Simulation summary

## MoB3 (molybdenum triboride) (R-3m)
PET-OMAD-S (machine-learned potential) results
min. optical phonon freq. at Γ (imag. as negative): 230.5 cm-1
directionally averaged linear coefficient of thermal expansion (CTE) at 300 K: 4.017 ppm/°C
mode-averaged Grüneisen parameter at T = 300 K: 1.134
heat capacity Cp at 300 K: 59.88 J/(mol K)
entropy at 298.15 K: 42.96 J/(mol K)

## B2CSe (I-42d)
PET-OMAD-S (machine-learned potential) results
min. optical phonon freq. at Γ (imag. as negative): 253.9 cm-1
directionally averaged linear coefficient of thermal expansion (CTE) at 300 K: 2.847 ppm/°C
linear thermal expansion coefficient perpendicular to the c axis at 300 K: 4.517 ppm/°C
αc at 300 K: -0.494 ppm/°C
mode-averaged Grüneisen parameter at T = 300 K: 0.706
heat capacity Cp at 300 K: 56.56 J/(mol K)